Task: estimate the r²SCAN+rVV10 result for hexagonal RbKTe₂ [P6̄2m, No. 189].
Answer: cell volume V 532.4 Å³ and number of atoms in the cell 12

Q: What does DFT (PBEsol) give for PtPd5P [P4/mmm]?
A: The cell volume V is 102.8 Å³ and the number of atoms in the cell is 7.